DFT results

## EuZn2Sn2 in P4/nmm
r²SCAN results
dNN(Zn–Sn): 2.58 Å
dNN(Eu–Sn): 3.49 Å

## amorphous aluminum-silicon-oxygen (25 at.% Al, 12.5 at.% Si and 62.5 at.% O), F replacing O, mean of the individual site values
HSE06 results
remark: this method missed its lab check; a learned potential made the glass; HSE06 spreads holes too much in silica; only 3 of 6 sites gave a value
vertical (Franck–Condon) 0 → +1 transition level above the VBM: 1.20 eV
vertical charge transition level below the CBM, charge 0 to +1: 4.54 eV
vertical (Franck–Condon) 0 → -1 transition level above the VBM: 5.91 eV
vertical charge transition level below the CBM, charge 0 to -1: -0.17 eV

## RbFeNbTe3 in P21/m
r2SCAN+rVV10 results
main component Vzz of the EFG tensor at Nb: -4.59 ×10²¹ V/m²
asymmetry parameter of the electric field gradient at Nb: 0.46
absolute value of the nuclear quadrupole coupling constant of niobium: 35.5 MHz
maximum niobium nuclear quadrupole resonance (NQR) frequency: 5.81 MHz

## SrMoO4 in Cmcm, holes
HSE06+SOC results
(S²σ/τ)_max at T = 300 K: 13 ×10¹⁰ W/(m K² s)
(S²σ/τ)_max at T = 600 K: 28 ×10¹⁰ W/(m K² s)
(S²σ/τ)_max at T = 900 K: 35 ×10¹⁰ W/(m K² s)

## Chevrel phase CaMo6Se8
r²SCAN results
volume per atom: 21.1 A^3/atom

## LaPd4Sb2 in P42/mnm
r²SCAN results
free-carrier plasma frequency: 3.52 eV
RMS Fermi velocity: 4.28 ×10⁵ m/s
ρ0 × λ: 18.9 ×10⁻¹⁶ Ω m²
lowest free-carrier plasma energy: 2.84 eV
largest intraband plasma frequency: 4.58 eV
electrical resistivity times electron mean free path (ρ·λ) for transport along the best axis: 12.0 ×10⁻¹⁶ Ω m²

## a-B0.56La0.37Si0.07Ox
r2SCAN+rVV10 results
remark: a learned potential made the glass
electronic dielectric constant εel: 3.05
static dielectric constant: 11.2

## AlVO4 in P-1, interstitial H atom
r2SCAN with HSE06 band edges results
charge-state transition level (+/0) referenced to the VBM: 3.26 eV
charge-state transition level (+/0) under the CBM: 1.46 eV

## PO2F in P212121, holes
r2SCAN+SOC results
remark: The holes are so heavy that they may hop rather than move in bands, which the calculation assumes
Seebeck coefficient at 600 K and a carrier concentration of 1e+18 cm⁻³: 844 uV/K
Seebeck coefficient at 600 K and a carrier concentration of 1e+19 cm⁻³: 646 uV/K
Seebeck coefficient at 600 K and a carrier concentration of 1e+20 cm⁻³: 448 uV/K
Seebeck coefficient at 600 K and a carrier concentration of 1e+21 cm⁻³: 251 uV/K

## V2MnBr6 in C2/m, sheet, 1 layer
SOGGA results
remark: not the ground state; doubtful: it includes the strain energy of another functional's geometry
enthalpy of formation: -0.87 eV per atom

## La2RhZn3Ga4 in P-4m2
r²SCAN results
main component Vzz of the EFG tensor at La: -3.29 ×10²¹ V/m²
asymmetry parameter of the electric field gradient at La: 0.71
absolute value of the nuclear quadrupole coupling constant of lanthanum: 16.4 MHz
maximum lanthanum nuclear quadrupole resonance (NQR) frequency: 3.32 MHz
main component Vzz of the EFG tensor at Rh: -2.30 ×10²¹ V/m²
asymmetry parameter of the electric field gradient at Rh: 0.00

## hexagonal Cr2AlC (0001)/MgCu2-type HfMo2 (110) junction
r2SCAN+rVV10 results
work of separation per unit area: 4.92 J/m²
shortest film–substrate distance: 2.49 Å
ΔΦ (Cr2AlC relative to HfMo2): 0.606 eV